Simulation summary

With PBEsol, we obtain for BaMg3O4 (Cmmm) a unit cell volume of 198.8 Å³, a number of formula units Z of 2 and a volume per atom of 12.43 Å³.
Calculations on Cu2Ga2SeTe3 (C2) with r²SCAN yield a volume of the unit cell of 414.1 Å³ and a number of atoms in the cell of 16.
With r²SCAN+D3(BJ), we obtain for InGeS3 (C2/m, no. 12) a conventional cell volume (Z = 4) of 451.4 Å³ and a volume per atom of 22.57 Å³.
Calculations on Nb7Cr (I4/mmm) with HSE06 yield a cell volume V of 272.1 Å³, a number of atoms in the cell of 16 and a volume per atom of 17.01 Å³.
With r²SCAN+rVV10, we obtain for GeSb2Se4 (R-3m, no. 166) a unit cell volume (hexagonal axes) of 539.9 Å³ and a number of atoms in the cell of 21.
With PBEsol, we obtain for Sn3Ge3P8 (P-6, no. 174) a volume of the conventional unit cell of 359.4 Å³ and a number of formula units Z of 1.
Calculations on Li7Cd4In2P7 (Cm, no. 8) with r²SCAN yield a unit cell volume of 783.6 Å³ and a number of formula units Z of 2.
With r²SCAN+rVV10, we obtain for K3PmY2Se6 (C2/m, no. 12) a unit cell volume (24 atoms) of 697.2 Å³ and a volume per atom of 29.05 Å³.